First-principles data

- α-zirconium nitride iodide [#59], ultrathin sheet, number of layers: 2: LDA cleavage energy Ecl 0.22 J m⁻²
- TlGaSeTe [P3m1], sheet, 1 layer: PET-OMat-S+D3(BJ) (machine-learned potential) cleavage energy Ecl 0.31 J m⁻²
- BrC2IY2 [#8], ultrathin sheet, number of layers: 2: PBE+D3(BJ) cleavage energy Ecl 0.27 J m⁻²
- BiSb3Te6 [Cm], sheet, 2 layers: PBE+D3(BJ) cleavage energy Ecl 0.47 J m⁻²
- CSSiZn [#160], ultrathin sheet, number of layers: 3: PBE+D3(BJ) cleavage energy Ecl 0.52 J m⁻²
- lanthanum tritelluride (LaTe3) [#63], ultrathin sheet, 1-layer: PBE+D3(BJ) (remark: doubtful) cleavage energy Ecl 0.52 J m⁻²
- Cl3Li2Mo6P3 [#6], ultrathin sheet, number of layers: 2: PET-MAD-S 1.6+D3(BJ) (machine-learned potential) cleavage energy Ecl 0.44 J m⁻²
- ordered GaSe0.5S0.5 [#160], ultrathin sheet, number of layers: 3: SevenNet-0+D3(BJ) (machine-learned potential) cleavage energy Ecl 0.31 J m⁻²
- In2SeS [R3m], sheet, 4 layers: PET-MAD-S 1.6+D3(BJ) (machine-learned potential) cleavage energy Ecl 0.33 J m⁻²
- 2H-SnS2 [P-3m1], sheet, 1 layer: PBE+D3 cleavage energy Ecl 0.27 J m⁻²
- S4SnZr [#10], ultrathin sheet, 1-layer: PBE+D3(BJ) cleavage energy Ecl 0.35 J m⁻²
- MoReSe4 [#51], ultrathin sheet, number of layers: 2: PBE+D3(BJ) cleavage energy Ecl 0.62 J m⁻²
- WMoTe4 [Pmn21], sheet, 1 layer: PBE+D3(BJ) cleavage energy Ecl 0.57 J m⁻²
- Janus SSeSn, ultrathin sheet, number of layers: 3: LDA cleavage energy Ecl 0.20 J m⁻²
- ordered Al0.5Ga0.5Cl3 [#5], ultrathin sheet, 1-layer: PET-MAD-S 1.6+D3(BJ) (machine-learned potential) cleavage energy Ecl 0.21 J m⁻²
- GaS [P-6m2], sheet, 4 layers: PBE+D3(BJ) cleavage energy Ecl 0.29 J m⁻²
- α-V2O5 [Pmmn], sheet, 2 layers: r2SCAN+rVV10 cleavage energy Ecl 0.51 J m⁻²
- BiSbSnTe4 [#160], ultrathin sheet, 1-layer: r2SCAN+rVV10 (remark: doubtful: it includes the strain energy of another functional's geometry) cleavage energy Ecl 0.27 J m⁻²
- ordered GaTe0.5Se0.5 [#160], ultrathin sheet, 1-layer: LDA cleavage energy Ecl 0.17 J m⁻²
- C [R-3m], sheet, 2 layers: LDA cleavage energy Ecl 0.13 J m⁻²
- GeSSe [#156], ultrathin sheet, number of layers: 2: r2SCAN+D3(BJ) cleavage energy Ecl 0.34 J m⁻²
- BiSbSeTe2 [R3m], sheet, 1 layer: LDA cleavage energy Ecl 0.30 J m⁻²
- 3R-TaS2 [R3m], sheet, 3 layers: PBE+rVV10L cleavage energy Ecl 0.33 J m⁻²
- Sc2Ge2S5 [P-3m1], sheet, 2 layers: LDA cleavage energy Ecl 0.22 J m⁻²
- Hf3Zr2S10 [C2/m], sheet, 1 layer: PBE+D3(BJ) cleavage energy Ecl 0.40 J m⁻²
- NbWSn2S8 [Cm], sheet, 1 layer: PBE+D3(BJ) cleavage energy Ecl 0.44 J m⁻²
- CaClF [#156], ultrathin sheet, 1-layer: LDA cleavage energy Ecl 0.28 J m⁻²
- antimony selenide (Sb2Se3) [#62], ultrathin sheet, number of layers: 2: LDA cleavage energy Ecl 0.37 J m⁻²
- Bi2InSbTe6 [Pm], sheet, 2 layers: MACE-MPA-0+D3(BJ) (machine-learned potential) cleavage energy Ecl 0.49 J m⁻²
- MoS3SeW [#6], ultrathin sheet, number of layers: 2: PBE+D3(BJ) cleavage energy Ecl 0.58 J m⁻²
- 4Hb-tantalum diselenide [#194], ultrathin sheet, number of layers: 2: LDA cleavage energy Ecl 0.45 J m⁻²
- BiSbTe3 [R3m], sheet, 2 layers: MACE-MPA-0+D3(BJ) (machine-learned potential) cleavage energy Ecl 0.50 J m⁻²